| Compound | Symmetry | System | Theory | Result |
|---|---|---|---|---|
| Pb4PtTi3O12 | I4mm, #107 | Tl_Pb | r2SCAN meta-GGA | Huang-Rhys factor of the defect 21.5 |
| NaMgAl(CN2)F4 | Pnma, #62 | - | r2SCAN meta-GGA | net spin moment 0.00 μ_B/atom |
| antiperovskite Sc3BPb | - | - | DFT (PBE) | DOS near EF (about ±0.2 eV) 0.275 states/eV per atom; Hill-averaged shear modulus GH 66.05 GPa; isotropic Young's modulus in the Voigt–Reuss–Hill (VRH) scheme 155.1 GPa; single-crystal elastic constant C11 184.2 GPa; single-crystal elastic constant C12 26.75 GPa; single-crystal elastic constant C44 58.74 GPa |
| Zn4Ga4Mo3O16 | P63mc | - | r2SCAN meta-GGA | ρ 6.22 g/cc; formation energy with respect to competing phases 41 meV/atom; cohesive energy (E_coh) 4.91 eV per atom |